First-principles data

With DFT-r2SCAN, we obtain for Nb2 Pd1 Ta2 (#69) a net moment of 0.00 μB/formula unit.
Calculations on Ta2CoPt2CuAl2 (P-4m2) with DFT-r2SCAN (remark: another spin order may be lower) yield a net moment of 1.56 μB/formula unit.
With DFT-r2SCAN, we obtain for Ag2 F8 In1 Na1 (#97) a net moment of 0.00 μB/formula unit.
Calculations on Ca2BiF (P21/c) with r2SCAN+rVV10 yield a net moment of 0.00 μB/formula unit.
With DFT-r2SCAN, we obtain for NaAlH4 (I41/a) a net moment of 0.00 μB/formula unit.
Calculations on NaCl-type ThGe with r2SCAN+rVV10 yield a net moment of 0.00 μB/formula unit.
Calculations on Hf1 In1 S5 Sc1 (#160) with r2SCAN+rVV10 yield a net moment of 0.00 μB/formula unit.
Calculations on Ag2 B1 In1 Se4 (#1) with r2SCAN+rVV10 yield a net moment of 0.00 μB/formula unit.
With DFT-r2SCAN, we obtain for Be2 Co1 Mn1 O4 (#82) a net moment of 2.0 μB/formula unit.
Calculations on As3 Ga1 Na6 (#2) with r2SCAN+rVV10 yield a net moment of 0.00 μB/formula unit.
Calculations on B1 Y4 (#63) with DFT-r2SCAN yield a net moment of 1.97 μB/formula unit.
With DFT-r2SCAN, we obtain for F4 O4 Zr3 (#121) a net moment of 0.00 μB/formula unit.
Calculations on TiNbMnFe (P4mm) with DFT-r2SCAN yield a net moment of 0.00 μB/formula unit.
Calculations on PuGe2 (P6/mmm) with PBEsol+SOC (remark: not the ground state) yield a net moment of 4.90 μB/formula unit.
Calculations on Co1 Ga1 Y1 (#189) with DFT-r2SCAN yield a net moment of 0.00 μB/formula unit.
With DFT-HSE06, we obtain for As3 Ba3 Lu1 O12 (#161) a net moment of 0.00 μB/formula unit.
With DFT-r2SCAN, we obtain for Ca5Sn2S8 (Immm) a net moment of 0.00 μB/formula unit.
With r2SCAN+U, we obtain for CoMnF6 (C2) a net moment of 0.00 μB/formula unit.
Calculations on Co6 Sn6 Ti1 (#191) with DFT-PBEsol (remark: other calculations of this phase find no net moment) yield a net moment of 0.80 μB/formula unit.
Calculations on Ni4TeO8 (P-1) with r2SCAN+U (remark: the magnetic order is undecided) yield a net moment of 2.00 μB/formula unit.
With DFT-r2SCAN, we obtain for YAP (YAlO3) a net moment of 0.00 μB/formula unit.
Calculations on Fe8 Ge8 Li1 Mg7 (#99) with DFT-r2SCAN yield a net moment of 19.86 μB/formula unit.
With DFT-r2SCAN, we obtain for Ru1 S1 (#194) a net moment of 0.00 μB/formula unit.
With DFT-r2SCAN, we obtain for Hg1 Ra1 (#63) a net moment of 0.00 μB/formula unit.